Within r2SCAN+rVV10 with HSE06 band edges, silver(100) (Fm-3m) on top of lutetium phosphate (110) (I41/amd) (remark: this method failed a lab check: a barrier's change between two metals on one substrate) is found to have an Ec − EF at the interface of 3.25 eV and an EF − Ev at the interface of 5.04 eV.